Calculated properties

| formula | symmetry | theory | result |
|---|---|---|---|
| Sr₂C₂At | C2/c, No. 15 | r2SCAN+rVV10 | Sr 4d partial density of states at the Fermi level per eV per Sr atom 0.83; C 2p partial density of states at the Fermi level per eV per C atom 0.39; At 6p partial density of states at the Fermi level per eV per At atom 0.046 |
| YZn₂In | Pmma, No. 51 | r2SCAN | Y 4d partial density of states at the Fermi level per eV per Y atom 0.65; Zn 3d partial density of states at the Fermi level per eV per Zn atom 0.009; In 5s partial density of states at the Fermi level per eV per In atom 0.086; In 5p partial density of states at the Fermi level per eV per In atom 0.26 |